## Sb4O4(SO4)(OH)2 in Pca21, self-trapped electron
r²SCAN results
energy gain of the trapped state over the delocalized state: 1.10 eV
trap level below the conduction band edge: 3.01 eV
strain energy of the distorted lattice: 1.91 eV
migration barrier: 0.24 eV

## Y4RhGa12 intermetallic in Im-3m
r²SCAN results
average Bader volume per Y atom: 15.4 Å3
average Bader volume per Rh atom: 20.8 Å3
average Bader volume per Ga atom: 19.3 Å3

## Ge7Si2C3 in P3m1
LAK results
reflectance R at λ = 589 nm: 29.86 %
589 nm refractive index: 3.393
k at 589 nm: 0.226
193 nm refractive index: 1.791
k at 193 nm: 2.840

## SrPd2InSi in P4/nmm, (100) surface, 6.5 Å film
HISS results
remark: doubtful: it includes the strain energy of another functional's geometry
surface energy σ: 0.89 J/m2

## calcium molybdenum selenide CaMoSe4 in I41/a
mBJ results
calculated energy band gap: 0.38 eV

## Li4PdAl3 intermetallic in P-4m2
derived from VASP (r²SCAN) and from the RPA on formation and cohesion (on r²SCAN's orbitals) results
absolute difference between the RPA and DFT formation energies: 0.004 eV per atom

## scandium iridium platinum germanide Sc2IrPt3Ge4 in P-4m2
r²SCAN results
ε2^inter(3 eV): 14
ε2^inter(5 eV): 8.6

## Rh2FeIn intermetallic in P4/mmm
r²SCAN results
density ρ: 10.49 g cm⁻³
decomposition energy ΔEd (compound minus competing phases): 50 meV/atom
cohesion energy: 4.81 eV per atom
density of states at the Fermi energy: 0.35 per eV per atom

## protactinium copper silicide PaCu4Si3 in P4/mmm
r²SCAN results
plasma frequency: 3.84 eV
Fermi-surface rms average of vF: 4.17 ×10⁵ m/s
ρλ: 15.2 ×10⁻¹⁶ Ω m²
smallest intraband plasma frequency: 2.99 eV
max. plasma freq.: 4.19 eV
electrical resistivity times electron mean free path (ρ·λ) for transport along the best axis: 13.1 ×10⁻¹⁶ Ω m²

## LiCuO in I4/mmm
r²SCAN results
mean net atomic charge of Li from Bader analysis: 0.89 e
mean net atomic charge of Cu from Bader analysis: 0.47 e
mean net atomic charge of O from Bader analysis: -1.36 e

## LuV2O6 in P-1, (001) surface, ending in O over O and V
r²SCAN+U results
out-of-plane displacement of outer oxygen atoms (positive away from the slab centre): -1.20 Å

## CsCl-type YbIn(100) on zinc-blende BeTe(100)
r²SCAN+rVV10 results
remark: this method failed a lab check: work of separation
work of separation: 1.45 J/m2

## Ca2Ni3AlAs4 in P-4m2
r²SCAN results
average Bader volume per Ca atom: 13.2 Å3
average Bader volume per Ni atom: 14.4 Å3
average Bader volume per Al atom: 7.5 Å3
average Bader volume per As atom: 22.9 Å3

## chalcopyrite ZnSiAs2, zinc-on-silicon antisite (Zn_Si), at the chemical potential limit most favorable to the defect
r²SCAN with HSE06 band edges results
formation energy for EF in the middle of the band gap: 0.06 eV

## gallium bromide GaBr2 in C2/m, under 6 GPa pressure
rev-vdW-DF2 results
calculated energy band gap: 2.22 eV

## RuSn2 intermetallic in Cmce
r²SCAN results
net spin moment: 0.00 Bohr magnetons per atom